Task: estimate the r2SCAN+rVV10 result for non-crystalline (ZnO)0.529(In2O3)0.149(SiO2)0.172(MgO)0.149 (remark: a learned potential made the glass).
Answer: c_v (harmonic, 500 K) 0.575 J/g·K and c_v (harmonic, 600 K) 0.594 J/g·K

Q: What does r2SCAN+rVV10 give for non-crystalline Se75Si25 (remark: a learned potential made the glass)?
A: The c_v (harmonic, 100 K) is 0.225 J/g·K, the c_v (harmonic, 150 K) is 0.275 J/g·K, the c_v (harmonic, 200 K) is 0.307 J/g·K, the c_v (harmonic, 250 K) is 0.327 J/g·K, the c_v (harmonic, 300 K) is 0.340 J/g·K and the c_v (harmonic, 400 K) is 0.354 J/g·K.